First-principles data

## Tl2Ra3O5Cl2 (space group I4/mmm)
hybrid DFT (HSE06) results
computed band gap with spin-orbit coupling: 0.00 eV

## GaAl3P2As2 (space group Amm2), at 6 GPa
DFT-PBEsol results
remark: without LO-TO splitting
top optical phonon: 458 cm⁻¹

## Ta3WCo8 (space group P3m1), Ti substitutional on Ta (next to 12 Co, 1 Ta and 3 W), 1 in 9
DFT-PBEsol results
substitution energy: -0.12 eV

## YbMo2Al4 (space group I4/mmm)
DFT (r2SCAN) results
volume: 17.1 Å³ per atom

## MgHgI2 (space group P63/mmc)
DD-r²SCANH results
computed smallest direct gap: 4.739 eV

## CaWO4 (space group I41/a), Sb substituting for W, 25% Sb
mTASK results
net spin moment of the cell: 1 μB
largest spin moment on one atom: 0.258 μB

## Sn2Si6C5Ge3 (space group Pm), neutral Si vacancy (site 6 of 6), 32-atom cell, from the pure elements
DFT (r2SCAN) results
defect formation energy: 0.60 eV

## FeNi2Pd3 (space group Cmmm)
DFT (r2SCAN) results
volume: 13.2 Å³ per atom

## ordered ZnTe0.5Se0.5 (space group Cm), F substitutional on Se, site 2a at 0.18 0 0.05
r²SCAN+rVV10 with HSE06 band edges results
zero phonon line (electron capture at charge 0): 1.24 eV
relaxation energy (electron capture at charge 0): 0.85 eV
mean phonon energy (electron capture at charge 0): 16 meV
lower bound on the Huang Rhys factor (electron capture at charge 0): 54.1
classical barrier to nonradiative capture (electron capture at charge 0): 0.04 eV

## wurtzite BeO (space group P63mc)
evGW0 results
computed band gap: 11.51 eV
experimental value: band gap 10.6 eV

## MgNiScTaO6 (space group R3)
r²SCAN+U results
energy of formation: -2.98 eV per atom

## NdAg2In (space group Fm-3m)
DFT (r2SCAN) results
mean Bader basin volume (Nd): 19.8 Å³
mean Bader basin volume (Ag): 22.8 Å³
mean Bader basin volume (In): 23.6 Å³

## SrZnP14 (space group Pnma)
hybrid DFT (HSE06) results
computed band gap with spin-orbit coupling: 1.80 eV

## monoclinic HfO2 (space group P21/c), complex formed by a C substitutional on O and a N substitutional on O
hybrid DFT (HSE06) results
remark: a level of C_O–N_O may be missing
metastable transition level above valence band (-1/-2): 4.07 eV
metastable transition level below conduction band (-1/-2): 1.61 eV
metastable transition level above valence band (-2/-3): 3.29 eV
metastable transition level below conduction band (-2/-3): 2.39 eV

## NaEr(SO4)2 (space group P21/m)
DFT (r2SCAN) results
hole mass (along a): 1.8 m_e
hole mass (normal to the ab plane): 30 m_e

## Ta4InGeN2 (space group P-6m2), on the lattice of V4InGeN2
DFT-PBEsol results
density of states within about 0.2 eV of the Fermi level: 0.378 states/eV per atom